Formula & Space group & System & Method & Remark & Result \\
\hline
Ag2BeSiSe4 & I-4 & (110) surface, ending in half a plane of AgBe over Se, from the bulk band edges & r²SCAN & - & surface ionisation energy 5.77 eV \\
hexagonal Ac(OH)$_3$ & P6$_3$/m & - & r²SCAN & - & CBM effective mass 0.52 m_e \\
Ti2SnC MAX phase & P63/mmc & - & r²SCAN & - & density of states at the Fermi energy including spin-orbit interaction 0.44 per eV per atom \\
hexagonal BaTe & P6$_3$/mmc & - & r²SCAN+rVV10 shifted to the HSE06 gap & - & calculated energy difference ΔE (absorption onset minus band gap) 0.35 eV; direct absorption edge (α = 10 μm⁻¹) 2.97 eV; 589 nm absorption coefficient due to k-conserving transitions 0.00 per μm; ideal solar cell efficiency η (thickness L = 0.5 μm, direct absorption) 7.3 % \\
monoclinic ordered AgGaS$_{1.5}$Te$_{0.5}$ & C2 & (010)-plane biaxial strain: +1.5% & PET-OMat-S (machine-learned potential) & without LO-TO splitting & highest phonon wavenumber at q = 0 (without LO–TO splitting) 310 cm⁻¹ \\
orthorhombic Si$_7$C & Pmm2 & +2.4% uniaxial strain parallel to [010] & GFN1-xTB (tight binding) & - & calculated E$_g$ 0.00 eV \\
VAsO4 & Pnna & - & r²SCAN & - & number of electrons in occupied 2p states per O atom 4.8; occupied O 2p band center relative to the valence band maximum -3.37 eV \\
LaCuGeF & P4/nmm & - & r²SCAN & - & closest Cu–Ge contact distance 2.42 angstrom; closest La–F contact distance 2.60 angstrom \\
trigonal ordered Mg$_{0.5}$Zn$_{0.5}$Be$_2$N$_2$ & P$\bar{3}$m1 & - & r²SCAN & - & incompressibility 205 GPa \\
AuNbF6 & Fm-3m & - & LDA & - & formation enthalpy -2.52 eV atom⁻¹ \\
triclinic Rb$_2$AuBr$_2$Cl$_2$ & P$\bar{1}$ & - & r²SCAN+rVV10 & - & CBM effective mass 8.70 m_e \\
monoclinic Cs$_5$BiMo$_4$O$_{16}$ & C2/c & vacant oxygen site ($\mathrm{Va_{O}}$), 8f site at (0.0, 0.08, 0.58) & r²SCAN with HSE06 band edges & further charges may be stable & unpaired-electron count n$_{unp}$ at a net charge of +2 0.00; unpaired-electron count n$_{unp}$ at a net charge of +1 1; unpaired-electron count n$_{unp}$ at a net charge of 0 0.00 \\
Ta3Ag2 & I4/mmm & - & GGA-PBEsol & - & stiffness matrix element C33 249.0 GPa; stiffness matrix element C44 91.83 GPa; Poisson's ratio (Voigt–Reuss–Hill average) 0.320; longitudinal sound speed in the polycrystalline material 4.368 km/s; polycrystalline transverse sound velocity 2.246 km/s; Debye characteristic temperature from elastic data 290.3 K \\
rhombohedral PdTi$_3$S$_6$ & R$\bar{3}$ & - & r²SCAN & - & incompressibility 70 GPa \\
InGaZnO4 & P2/m & N on O's site next to a vacancy of O, an ordered alloy & HSE & N_O–v_O(+6) may not be converged; N_O(+4) may not be converged & binding energy of the complex (positive means attraction) for $\mathrm{N_{O}}$ (q = +4) + $\mathrm{Va_{O}}$ (q = +2) -> ($\mathrm{N_{O}}$–$\mathrm{Va_{O}}$) (q = +6) -1.68 eV \\
MgAs2 & Pna21 & - & GGA-PBEsol & - & CBM effective mass 0.47 m_e \\